monoclinic HfO2 [P21/c], Sn on Hf's site next to Ti on Hf's site by DFT-HSE06 -> binding energy (positive if they attract) (Fermi level at the host's own trapped hole's level) 0.03 eV, binding energy (positive if they attract) (Fermi level at mid-gap) 0.04 eV, binding energy (positive if they attract) (Fermi level at the conduction band's bottom) -0.53 eV, binding energy (positive if they attract) (between neutral defects) 0.04 eV